DFT results

downeyite (selenium dioxide) | r2SCAN+rVV10 and r2SCAN | mean longitudinal polar phonon 66 meV
WNb (space group P21/m), on the lattice of TaNb | HSE | theoretical band gap 0.0 eV
orthorhombic Rh5TiV2 (space group Pbam) | r²SCAN | states at the Fermi level per eV per atom of its element (Ti 3d) 0.44 | states at the Fermi level per eV per atom of its element (V 3d) 1.69 | states at the Fermi level per eV per atom of its element (Rh 4d) 0.55
ScInO3 (space group P63/mmc), electrons | r2SCAN+SOC | Seebeck coefficient at 600 K (doping 1e+18 per cm³) -437 μV/K | Seebeck coefficient at 600 K (doping 1e+19 per cm³) -244 μV/K | Seebeck coefficient at 600 K (doping 1e+20 per cm³) -91 μV/K
tetragonal AgSc2Zn2 (space group P4/mbm) | r²SCAN | energy of formation -0.3 eV/atom
α-BaCu2Se2, -1.2% biaxial strain in the (001) plane | GGA-PBEsol | mean electron mass 0.15 m_e
rhombohedral C5Si4Ti (space group R3m), +2% uniaxial strain along [1-100] | GFN1-xTB (tight binding) | volume 11 Å³/atom
inverse perovskite InLa3N | r2SCAN+rVV10 | electrons per atom (filled shells, La 5d) 1.9 | band centre from the Fermi level (filled shells, La 5d) -1.70 eV | electrons per atom (filled shells, La 4f) 0.2 | band centre from the Fermi level (filled shells, La 4f) -1.91 eV | electrons per atom (filled shells, In 5s) 1.2 | band centre from the Fermi level (filled shells, In 5s) -5.13 eV
cubic potassium hexachlorotantalate(IV) (space group Fm-3m), -1% biaxial strain in the (110) plane | GGA-PBEsol | density of states within about 0.2 eV of the Fermi level 0.867 states/eV per atom | energy relative to the unstrained cell 1.049 meV/atom | mean in-plane stress, positive in tension -0.352 GPa
Zn3GaAlO6 (space group R3m), temperature: 300, grain: 20, mass of: Ga, mass: 114.8 | Boltzmann equation in r2SCAN, with Ga's mass set to 114.8 | share of the lattice thermal conductivity that is tunnelling between modes at 300 K by the Boltzmann equation in r2SCAN, with one element's mass changed 2.00 % | share of the heat-carrying phonons' scattering that is by four-phonon collisions at 300 K by the Boltzmann equation in r2SCAN, with one element's mass changed 6.0 % | free path beyond which half of the heat is carried at 300 K by the Boltzmann equation in r2SCAN, with one element's mass changed 33.0 nm | lattice thermal conductivity along a at 300 K by the Boltzmann equation in r2SCAN, with one element's mass changed 14.63 W/(m K) | lattice thermal conductivity along b at 300 K by the Boltzmann equation in r2SCAN, with one element's mass changed 14.63 W/(m K) | lattice thermal conductivity along c at 300 K by the Boltzmann equation in r2SCAN, with one element's mass changed 8.98 W/(m K)
tetragonal Ge3PtSr2Zn4 (space group P-4m2) | r²SCAN | field gradient's asymmetry (Sr) 1 | quadrupole coupling size (Sr) 7.28 MHz | highest NQR line (Sr) 1.11 MHz
orthorhombic CTi3 (space group Immm) | r²SCAN | volume 15 Å³/atom